rhombohedral PbBi2S4 [#166], wavelength: 940, thickness: 800, diameter: 10, bias: 2.8, gap: HSE06, bands: hse06
functional: HSE06, with r2SCAN's spin-orbit correction
computed photodiode band gap: 0.75 eV